DFT results

YAl₇N₈ in Cm by r2SCAN => mean linear thermal expansion (1300 K) 6.1 ppm/K
omega-phase zirconium by r2SCAN => mean linear thermal expansion (1000 K) 7.3 ppm/K, mean linear thermal expansion (1300 K) 7.4 ppm/K
chalcopyrite cadmium tin diarsenide by r2SCAN+rVV10 => mean linear thermal expansion (100 K) 2.3 ppm/K, mean linear thermal expansion (200 K) 4.6 ppm/K, mean linear thermal expansion (300 K) 5.2 ppm/K, mean linear thermal expansion (400 K) 5.5 ppm/K, mean linear thermal expansion (500 K) 5.6 ppm/K, mean linear thermal expansion (700 K) 5.7 ppm/K; vs measured: linear thermal expansion coefficient 4.7 10⁻⁶/K (300 K)
Ca₅P₈ in C2/m by r2SCAN => mean linear thermal expansion (1000 K) 13.3 ppm/K
Mg₂Pt in I4/mcm by r2SCAN => mean linear thermal expansion (100 K) 7.4 ppm/K, mean linear thermal expansion (200 K) 11.0 ppm/K, mean linear thermal expansion (300 K) 12.0 ppm/K, mean linear thermal expansion (400 K) 12.5 ppm/K, mean linear thermal expansion (500 K) 12.7 ppm/K, mean linear thermal expansion (700 K) 12.9 ppm/K
barium nickel niobate in P3̄m1 by r2SCAN+U => mean linear thermal expansion (1000 K) 11.6 ppm/K, mean linear thermal expansion (1300 K) 11.6 ppm/K
γ-Nb₄N₃ by r2SCAN => mean linear thermal expansion (100 K) 3.6 ppm/K, mean linear thermal expansion (200 K) 5.8 ppm/K, mean linear thermal expansion (300 K) 7.0 ppm/K, mean linear thermal expansion (400 K) 7.6 ppm/K, mean linear thermal expansion (500 K) 7.9 ppm/K, mean linear thermal expansion (700 K) 8.3 ppm/K
Fe₁₃Ge₃ in Pm3̄m by r2SCAN => mean linear thermal expansion (1000 K) 13.0 ppm/K, mean linear thermal expansion (1300 K) 12.8 ppm/K
Ti₄C₃N in Pm3̄m by r2SCAN => mean linear thermal expansion (100 K) 1.8 ppm/K, mean linear thermal expansion (200 K) 4.7 ppm/K, mean linear thermal expansion (300 K) 6.4 ppm/K, mean linear thermal expansion (400 K) 7.3 ppm/K, mean linear thermal expansion (500 K) 7.8 ppm/K, mean linear thermal expansion (700 K) 8.3 ppm/K
cubic CoSe2 in Pa-3 by r2SCAN => mean linear thermal expansion (100 K) 8.2 ppm/K, mean linear thermal expansion (200 K) 11.9 ppm/K, mean linear thermal expansion (300 K) 12.8 ppm/K, mean linear thermal expansion (400 K) 13.1 ppm/K, mean linear thermal expansion (500 K) 13.2 ppm/K, mean linear thermal expansion (700 K) 13.4 ppm/K
BaGa2B2O7 in Cmcm by r2SCAN => mean linear thermal expansion (1300 K) 8.7 ppm/K